At the r²SCAN level, Cs8Po (I4/m) (wavelength: 555, thickness: 200) shows a least plasma energy over polarisations of 1.01 eV, a ratio of the second-greatest to the greatest of the three principal plasma energies of 0.41, a width of the clear window above the lowest plasmon of 1.27 eV, a reflectance at 555 nm of 6 %, a plasmonic quality −ε1/ε2 at 555 nm of 0.00 and a lightness L* of 34.